compound; symmetry; method; result
monoclinic LuHfTaO6; C2/c, #15; r2SCAN meta-GGA; "unit cell volume 835.9 Å³; number of atoms in the cell 72; volume per atom 11.61 Å³"
hexagonal ordered In0.5Ga0.5N; P-6m2, #187; DFT-LDA; "conventional cell volume 51.87 Å³; number of atoms in the cell 4"
orthorhombic Ti4MnGaAl2; Pmmm, #47; r2SCAN meta-GGA; "cell volume V 128.2 Å³; number of atoms in the cell 8; volume per atom 16.02 Å³"
orthorhombic ordered Hf0.5Ti0.5Si2; F222, #22; DFT (PBE); unit cell volume (24 atoms) 366.3 Å³
tetragonal BaSn(SO4)2; I-4, #82; DFT (PBE); unit cell volume (Z = 2) 342.2 Å³
tetragonal CaYFeO4; P4/nmm, #129; r2SCAN+U; "conventional cell volume 172.1 Å³; number of atoms in the cell 14; volume per atom 12.29 Å³"
tetragonal SrCaTi2O6; P4/mmm, #123; MACE-MPA-0 (machine-learned potential); "volume of the unit cell 120.1 Å³; number of formula units Z 1; volume per atom 12.01 Å³"
rhombohedral RbAsF6; R-3, #148; DFT-LDA; "unit cell volume (hexagonal axes) 319.6 Å³; number of atoms in the cell 24"
tetragonal Zr2CN; P4/mmm, #123; PET-MAD-S 1.6 (machine-learned potential); unit-cell volume (Z = 1) 50.42 Å³
monoclinic ordered Na0.5Li0.5HS; C2, #5; DFT-LDA; volume of the unit cell (12 atoms) 197.9 Å³
Sc3Ga2N5; Immm; MACE-MPA-0 (machine-learned potential); "unit cell volume 217.2 Å³; number of atoms in the cell 20"
monoclinic ordered In0.2Ga0.4Al0.4As0.2Sb0.8; C2, #5; PET-OMAD-S (machine-learned potential); cell volume (40 atoms) 1143 Å³
tetragonal GeSb2Se4; I-4m2, #119; PET-MAD-S 1.6 (machine-learned potential); "unit cell volume 368.0 Å³; number of atoms in the cell 14"
zinc-blende GaSb; F-43m; HSE06 hybrid DFT; "unit-cell volume (Z = 4) 230.9 Å³; volume per atom 28.87 Å³"
monoclinic CaNb2O6; C2/m, #12; HSE06 hybrid DFT; "unit-cell volume 248.0 Å³; number of atoms in the cell 18"
tetragonal PdAg5Au4; P4/mmm, #123; r2SCAN meta-GGA; "conventional cell volume 170.8 Å³; number of formula units Z 1; volume per atom 17.08 Å³"